At the DFT (r2SCAN) level, NiCN2 [P63/mmc] (at 300 K) shows a cubic forces at classical thermal displacements percent of harmonic of 15, a four phonon percent of heat carrying phonons scattering of 11 and a tunnelling percent of conductivity of 2.
At the DFT (r2SCAN) level, Na4Al3Ge3O12Cl sodalite (at 300 K) shows a cubic forces at classical thermal displacements percent of harmonic of 16, a four phonon percent of heat carrying phonons scattering of 11 and a tunnelling percent of conductivity of 9.
According to DFT (r2SCAN), SbO2F [C2/c] (at 300 K) has a cubic forces at classical thermal displacements percent of harmonic of 15, a four phonon percent of heat carrying phonons scattering of 4 and a tunnelling percent of conductivity of 1.
According to r2SCAN+rVV10, SrLaAgSe3 [Pnma] (at 300 K) has a cubic forces at classical thermal displacements percent of harmonic of 22, a four phonon percent of heat carrying phonons scattering of 7 and a tunnelling percent of conductivity of 12.
At the r2SCAN+U level, Mg2MoO4 [P4122] (at 300 K) shows a cubic forces at classical thermal displacements percent of harmonic of 16, a four phonon percent of heat carrying phonons scattering of 2 and a tunnelling percent of conductivity of 4.
According to DFT (r2SCAN), MnSiN2 [Pna21] (at 300 K) has a cubic forces at classical thermal displacements percent of harmonic of 13, a four phonon percent of heat carrying phonons scattering of 5 and a tunnelling percent of conductivity of 0.00.
According to DFT (r2SCAN), Na4BiPu3S8 [R-3m] (at 300 K) has a cubic forces at classical thermal displacements percent of harmonic of 20 and a four phonon percent of heat carrying phonons scattering of 8.
According to DFT (r2SCAN), w-BAs (at 300 K) has a cubic forces at classical thermal displacements percent of harmonic of 11, a four phonon percent of heat carrying phonons scattering of 25 and a tunnelling percent of conductivity of 0.00.
At the DFT (r2SCAN) level, RbZr2(PO4)3 [R-3c] (at 300 K) shows a cubic forces at classical thermal displacements percent of harmonic of 13.
At the DFT (r2SCAN) level, cubic antiperovskite Mg3SbN (at 600 K) shows a cubic forces at classical thermal displacements percent of harmonic of 20, a four phonon percent of heat carrying phonons scattering of 17 and a tunnelling percent of conductivity of 9.
At the r2SCAN+U level, Co2FeF6 [P42/mnm] (at 300 K) shows a cubic forces at classical thermal displacements percent of harmonic of 22, a four phonon percent of heat carrying phonons scattering of 13 and a tunnelling percent of conductivity of 9.
At the r2SCAN+rVV10 level, Rb2S5 [P212121] (at 300 K) shows a cubic forces at classical thermal displacements percent of harmonic of 24, a four phonon percent of heat carrying phonons scattering of 19 and a tunnelling percent of conductivity of 37.